Simulation summary

ordered Ag4Al1.5Ga1.5 in Pm, No. 6, Pm-ordered, unlike-pair fraction 58%
functional: HSE12s
remark: doubtful: it includes the strain energy of another functional's geometry
energy per atom referenced to the Pm-ordered phase with 67% unlike pairs: -1.237 meV/atom